First-principles data

| formula | space group | functional | result |
|---|---|---|---|
| trigonal CsP$_3$O$_8$ | No. 147 | r²SCAN shifted to the HSE06 gap | n(0) 1.60; electronic dielectric constant 2.57; n(589 nm) 1.61; static electronic birefringence 0.020; double refraction for 589 nm light 0.021; Abbe no. 83 |
| Lu15YO24 | C2 | r²SCAN shifted to the HSE06 gap | n(0) 1.93; electronic dielectric constant 3.71; n(589 nm) 1.96; static electronic birefringence 0.001; double refraction for 589 nm light 0.001; Abbe no. 48 |
| tetragonal ordered Hf$_{0.25}$Zr$_{0.75}$O$_2$ | No. 121 | r²SCAN shifted to the HSE06 gap | n(0) 2.14; electronic dielectric constant 4.59; n(589 nm) 2.18; static electronic birefringence 0.099; double refraction for 589 nm light 0.107; Abbe no. 42 |
| DyBi2O4I | P4/mmm | r²SCAN shifted to the HSE06 gap | n(0) 2.41; electronic dielectric constant 5.82; n(589 nm) 2.56; static electronic birefringence 0.088; double refraction for 589 nm light 0.112; direct absorption onset at α = 1 μm⁻¹ 2.71 eV |